AlGaPt₆ in P4/mmm was studied in DFT (PBEsol), where its volume of the conventional unit cell (8 atoms) equals 117.0 Å³ and its volume per atom equals 14.62 Å³.
Within r2SCAN meta-GGA, AlInBeTeSe₃ in P1 is found to have a unit-cell volume of 181.9 Å³ and a number of formula units Z of 1.